DFT results

crystal; symmetry; functional; result
InBP2; #160; DFT (r2SCAN); unit cell volume (hexagonal axes, 12 atoms) 219.2 Å³
LiV2O5; C2/m; r2SCAN+U; unit cell volume (Z = 4) 405.8 Å³
ZrMoSe4; C2/m; r2SCAN+rVV10; "unit cell volume 283.8 Å³; number of atoms in the cell 12"
Ti3MoSi2; #42; vdW-DF3-opt1; "cell volume V 357.2 Å³; number of formula units Z 4; volume per atom 14.88 Å³"
WMo2Ru3; #187; DFT (r2SCAN); "volume of the conventional unit cell 87.91 Å³; number of formula units Z 1; volume per atom 14.65 Å³"
platinum dibismuthide (PtBi2); #139; MACE-MPA-0 (machine-learned potential); volume of the conventional unit cell (Z = 2) 155.2 Å³
RuCuAl4; C2/m; BEEF-vdW; "conventional cell volume 171.1 Å³; number of formula units Z 2"
LiYSe2; #166; r2SCANh; "unit cell volume (hexagonal axes) 277.7 Å³; number of atoms in the cell 12"
Zn3WN4; I-42m; hybrid DFT (HSE06); "unit cell volume 196.0 Å³; number of formula units Z 2; volume per atom 12.25 Å³"
Hg4CBr4; #139; DFT-LDA; "unit-cell volume (Z = 2) 361.7 Å³; volume per atom 20.09 Å³"
Zn12Sb5As3O24; #1; SevenNet-0+D3(BJ) (machine-learned potential); "cell volume V 685.7 Å³; number of atoms in the cell 44"
SrAlSnH; #156; r2SCAN+rVV10; "unit cell volume 88.24 Å³; number of atoms in the cell 4"
Cd2Sn2SSeTe2; #160; DFT (PBEsol); "volume of the conventional unit cell (hexagonal axes) 620.9 Å³; number of formula units Z 3"
SrGa2Br6; R3; DFT (r2SCAN); "unit cell volume (hexagonal axes, Z = 3) 1004 Å³; volume per atom 37.19 Å³"
ilmenite-type lithium metaarsenate; -; r2SCAN+rVV10; conventional cell volume (hexagonal axes, Z = 6) 281.1 Å³
ZrRuGa; #189; hybrid DFT (HSE06); cell volume V (Z = 3) 146.9 Å³